Simulation summary

We ran r²SCAN+rVV10 on strontium(0001) grown on SrAgP(0001) (remark: this method failed a lab check: work of separation) and found that its work of interfacial separation is 1.59 J m⁻².
We ran r²SCAN+rVV10 on BTe (R-3m, rhombohedral) and found that its single-crystal elastic constant C11 is 187 GPa, its single-crystal elastic constant C12 is 30.4 GPa, its single-crystal elastic constant C13 is 7.0 GPa, its single-crystal elastic constant C33 is 31.9 GPa, its single-crystal elastic constant C44 is 13.2 GPa and its single-crystal elastic constant C14 is -0.3 GPa.
When Rb2AgF3 (Immm, orthorhombic) is calculated with r2SCAN meta-GGA, the E_form is -2.3 eV per atom.
When LiSr3YMg7N8 (P3m1, trigonal) is calculated with r²SCAN+U ΔSCF, scaled to measurement, the estimated lowest 4f→5d absorption energy of Ce³⁺ is 1.88 eV.
We ran r2SCAN meta-GGA on La2Au3Al4Ge (P-4m2, tetragonal) and found that its volumetric mass density is 8.42 g/cm³, its signed distance to the hull of all other phases (positive above) is 0 meV atom⁻¹, its cohesive energy of the solid is 4.42 eV per atom and its DOS at the Fermi level is 0.34 per eV per atom.
When LiCuMg3Ni3O8 (R-3m, rhombohedral) (start: HSE06) is calculated with G0W0@HSE06, the QP energy gap Eg from HSE06-based G0W0 is 2.43 eV, the CBM spin splitting ΔE_CBM (G₀W₀/HSE06) is 3.12 eV and the VBM spin splitting (G0W0, HSE06 starting point) is 0.19 eV.
We ran HISS on the (11-20) surface of HfPdNiAl (P-3m1, trigonal) (10.4 Å slab) and found that its theoretical energy gap is 0.0 eV.
We ran HSE06 + spin-orbit coupling on n-type conduction in SrHfO3 (Imma, orthorhombic) and found that its Seebeck coefficient at 600 K and a carrier concentration of 1e+18 cm⁻³ is -541 μV/K, its Seebeck coefficient at 600 K and a carrier concentration of 1e+19 cm⁻³ is -344 μV/K, its Seebeck coefficient at 600 K and a carrier concentration of 1e+20 cm⁻³ is -166 μV/K and its Seebeck coefficient at 600 K and a carrier concentration of 1e+21 cm⁻³ is -76 μV/K.
When zincblende CdS (F-43m, cubic) is calculated with HSEsol, the unit-cell parameter a is 5.818 Å. Measurements on it find a = 5.82 Å (zincblende, synthetic).
We ran HSE06 hybrid DFT on Ti2Ag (I4/mmm) (+1% uniaxial strain along [100]) (remark: without LO-TO splitting) and found that its top zone-centre optical mode is 311 cm^-1.
We ran r2SCAN meta-GGA on Au6Zn8In (R-3, rhombohedral) and found that its ε2 at 3 eV excluding the intraband (Drude) term is 12 and its ε2 at 5 eV excluding the intraband (Drude) term is 3.7.
When Al2WO6 (P-31m, trigonal) (P = 7.5 GPa) is calculated with DFT (PBEsol) (remark: without LO-TO splitting), the top zone-centre optical mode is 891 cm^-1.
When TaAuNi2 (I4/mmm, tetragonal) is calculated with DFT (PBEsol), the C13 is 210.4 GPa, the C33 is 258.1 GPa, the C44 is 124.0 GPa, the Poisson's ratio from the Hill-averaged bulk and shear moduli is 0.366, the longitudinal sound speed in the polycrystalline material is 4.624 km s⁻¹ and the polycrystalline transverse sound velocity is 2.126 km s⁻¹.
When La3Ga2 (I4/mmm, tetragonal) is calculated with r2SCAN meta-GGA, the E_form is -0.5 eV per atom.
When the Cl_S-V_Zn complex in zincblende ZnS (F-43m, cubic) is calculated with HSE06 hybrid DFT (remark: shallow levels aren't counted), the most negative stable charge state is -1 e.
We ran DFT (PBEsol) on Sr2Ca2Sb2S (I4/mmm, tetragonal) (same cell size and shape as Sr2Ca2Bi2S) and found that its softest optical mode frequency at q = 0 (negative if unstable) is 43.91 cm^-1.